Y6MgIn3 (P2_1/m)
functional: r2SCAN
magnetic moment: 0.00 μB per formula unit

MnRuRhGe (F-43m)
functional: HSE06
remark: other calculations of this phase find no net moment
net moment per formula unit: 4.30 μB

Ga2Cr3O8 (C2/m)
functional: HSE06
total magnetic moment: 0.00 μB per formula unit

NiIr2 (P-3m1)
functional: optB88-vdW
magnetic moment per formula unit: 0.12 μB

MnTa2Se6 (C2/m)
functional: r²SCAN+rVV10
remark: the magnetic order is undecided
magnetic moment per formula unit: 3.95 μB

VSnS2Se2 (P2/m)
functional: MS0
remark: another spin order may be lower
magnetic moment per formula unit: 1.14 μB

AcPt2 (P6/mmm)
functional: r2SCAN
remark: the magnetic order is undecided
total magnetic moment: 0.22 μB/formula unit

Eu2BiO4Cl (P4mm)
functional: r²SCAN+rVV10
remark: the magnetic order is undecided
net moment: 12.0 μB per formula unit

Ni5HfO4(BO3)2 (Pnma)
functional: r²SCAN+U
net magnetic moment: 0.00 μB per formula unit

ScFeCo2Sb2 (Pmn2_1)
functional: r2SCAN
magnetic moment: 3.00 μB/formula unit

Cu4SnGe (Cmcm)
functional: PBEsol
total magnetic moment: 0.00 μB per formula unit

Sr8H8I5Br3 (Pm)
functional: r2SCAN
magnetic moment per formula unit: 0.00 μB

Ce3O (P6322)
functional: r2SCAN
magnetic moment: 0.00 μB/formula unit

Nd2Zn15Ge2 (R-3m)
functional: r2SCAN
remark: 4f moments left out
magnetic moment per formula unit: 0.00 μB

MoSi2 (Fddd)
functional: r2SCAN
net moment per formula unit: 0.00 μB

MgAlPO (Pna2_1)
functional: r²SCAN+rVV10
magnetic moment per formula unit: 0.00 μB

K2HgSe2 (I4/mmm)
functional: r²SCAN+rVV10
total spin moment: 0.00 μB per formula unit

CdSiSe3 (I-42d)
functional: r2SCAN
magnetic moment: 0.00 μB/formula unit

Cs4KTiWO3F9 (Pm)
functional: r2SCAN
total spin moment per formula unit: 0.00 μB

MoFe3Au3ZnSn (P3m1)
functional: r2SCAN
net moment: 0.00 μB per formula unit

La3Au3Bi4 (I-43d)
functional: PBE
net magnetic moment: 0.00 μB per formula unit

Sc3PbN (Pm-3m)
functional: r²SCAN+rVV10
total magnetic moment per formula unit: 0.00 μB

quaternary Heusler VFeCoSi
functional: PBE
magnetic moment: 1.95 μB/formula unit

Sc8O2N (P-3m1)
functional: r2SCAN
magnetic moment per formula unit: 0.00 μB